Compound, Space group, Theory, Result
YFe3, "R-3m, No. 166", DFT-r2SCAN, "volume of the conventional unit cell (hexagonal axes, 36 atoms) 567.7 Å³; volume per atom 15.77 Å³"
CaBiO2Cl, Cmcm, DFT-PBEsol, volume of the conventional unit cell 364.6 Å³; number of formula units Z 4; volume per atom 18.23 Å³
Ta3NbC4, P2/m, MACE-MPA-0 (machine-learned potential), volume of the conventional unit cell 90.01 Å³; number of formula units Z 1
LuAlWO6, P312, PET-MAD-S 1.6 (machine-learned potential), volume of the conventional unit cell 102.4 Å³; number of atoms in the cell 9
TiMoC, P3m1, r²SCAN+SOC, volume of the conventional unit cell 37.64 Å³; number of atoms in the cell 3
CsBeCl3, "C2/m, No. 12", r²SCAN+rVV10, volume of the conventional unit cell (20 atoms) 548.8 Å³
GaAlAs2, Pmn21, DFT-PBE, volume of the conventional unit cell 190.2 Å³; number of atoms in the cell 8
Ag, "Fm-3m, No. 225", DFT-r2SCAN, volume of the conventional unit cell 69.15 Å³; number of atoms in the cell 4
alpha-AlH3, -, DFT-r2SCAN, "volume of the conventional unit cell (hexagonal axes, 24 atoms) 200.2 Å³"
Ga3PAsSb, P3m1, DFT-r2SCAN, volume of the conventional unit cell 143.1 Å³; number of atoms in the cell 6
CsRbPtC2, "P3m1, No. 156", HISS+SOC, volume of the conventional unit cell (Z = 1) 138.9 Å³
Cu5Co2Ni5, "C2/m, No. 12", DFT-PBEsol, volume of the conventional unit cell (24 atoms) 258.3 Å³
Magnéli phase V4O7, -, r²SCAN+U, volume of the conventional unit cell 223.3 Å³; number of formula units Z 2
Pt5ZnSe, "P4/mmm, No. 123", DFT-r2SCAN, volume of the conventional unit cell (7 atoms) 112.4 Å³
K3NaAu2As2, "Pm, No. 6", DFT-PBEsol, volume of the conventional unit cell (8 atoms) 218.2 Å³
CuI-V, -, PBE+D3(BJ), volume of the conventional unit cell 101.7 Å³; number of atoms in the cell 4; volume per atom 25.43 Å³
Y3AgAl3Ge2, "P-62m, No. 189", DFT-r2SCAN, volume of the conventional unit cell (Z = 1) 183.3 Å³
Ba2NdRuO6, "Fm-3m, No. 225", DFT-r2SCAN, volume of the conventional unit cell (40 atoms) 617.6 Å³; volume per atom 15.44 Å³
Ca6Pt3Ag, "P21/m, No. 11", DFT-r2SCAN, volume of the conventional unit cell (20 atoms) 541.0 Å³; volume per atom 27.05 Å³
SrRh2Al2, "P4/nmm, No. 129", DFT-PBEsol, volume of the conventional unit cell (10 atoms) 186.8 Å³
La2PtCu3, "Pmm2, No. 25", PET-OMat-S (machine-learned potential), volume of the conventional unit cell (Z = 1) 128.1 Å³; volume per atom 21.34 Å³
Pt5Ge, C2/m, DFT-HSE06, volume of the conventional unit cell 182.6 Å³; number of atoms in the cell 12
FeCo2Pd3, "Cm, No. 8", DFT-PBEsol, volume of the conventional unit cell (12 atoms) 155.1 Å³
Sr4MgAg, "P4/mmm, No. 123", MACE-MPA-0 (machine-learned potential), volume of the conventional unit cell 244.7 Å³; number of atoms in the cell 6
MgNi2O4, "Imma, No. 74", DFT-r2SCAN, volume of the conventional unit cell (28 atoms) 275.8 Å³
MgF2, "Cmce, No. 64", DFT-PBEsol, volume of the conventional unit cell 149.7 Å³; number of formula units Z 4
Lu3BiSe2, "P-3m1, No. 164", r²SCAN+rVV10, volume of the conventional unit cell 144.7 Å³; number of formula units Z 1; volume per atom 24.11 Å³
MgZnHg2SeTe3, Pm, DFT-HSE06, volume of the conventional unit cell 251.6 Å³; number of atoms in the cell 8
Na2CO3, "Pmmn, No. 59", DFT-PBE, volume of the conventional unit cell (12 atoms) 156.1 Å³
Si5C4Ge, "R3m, No. 160", PET-MAD-S 1.6 (machine-learned potential), "volume of the conventional unit cell (hexagonal axes, 30 atoms) 379.3 Å³; volume per atom 12.64 Å³"
Cu3Au-type Ni3Sn, -, DFT-r2SCAN, volume of the conventional unit cell (4 atoms) 50.17 Å³
La2Mn2Si2N, "C2/m, No. 12", DFT-r2SCAN, volume of the conventional unit cell 262.8 Å³; number of atoms in the cell 14